Calculated properties

- nickel sulfate [Cmcm, #63]: r²SCAN+U unit-cell volume (Z = 4) 257.0 Å³
- CaCd5O6 [P-62m, #189]: MACE-MPA-0 (machine-learned potential) unit-cell volume (12 atoms) 194.1 Å³